DFT results

According to DFT-HSE06, amorphous Al21.7Si17.7O46.1N14.6 (remark: a learned potential made the glass) has a calculated electronic band gap taking tail states into account of 4.533 eV.

According to DFT-HSE06, amorphous Si-Al-Sr-O (cation ratio Si:Al:Sr = 65:30:5) (remark: a learned potential made the glass) has a calculated electronic band gap taking tail states into account of 6.043 eV.

At the DFT-HSE06 level, amorphous Si58Y37Al5 oxynitride with 23% N (remark: a learned potential made the glass) shows a calculated electronic band gap taking tail states into account of 4.627 eV.

According to DFT-HSE06, amorphous Si44Al30Y26 oxynitride with 23% N (remark: a learned potential made the glass) has a calculated electronic band gap taking tail states into account of 4.570 eV.

At the DFT-HSE06 level, amorphous Si-Y-O (cation ratio Si:Y = 74:26) (remark: a learned potential made the glass) shows a calculated electronic band gap taking tail states into account of 5.858 eV.